First-principles data

Crystal, Space group, Method, Distance to the convex hull [meV atom⁻¹], Energy of cohesion [eV atom⁻¹], N(E_F) [per eV per atom], Bare Sommerfeld coefficient [mJ/(mol K²)], Volumetric mass density [g/cm³], Formation energy per atom including spin-orbit coupling [eV atom⁻¹]
PtCaSr2, Cmcm, r2SCAN+rVV10, 37, 3.59, 0.44, 4.12, 4.85, -0.504
PtCuBa2O6, P-3m1, r²SCAN, 58, 4.70, 0.31, 7.3, 7.27, -1.642
SrPt2Sn2, P4/nmm, r²SCAN, 11, 4.79, 0.41, 4.90, 10.25, -0.820
AgTe4Se7, Cm, r2SCAN+rVV10, 93, 2.62, 0.33, 9.5, 5.94, 0.061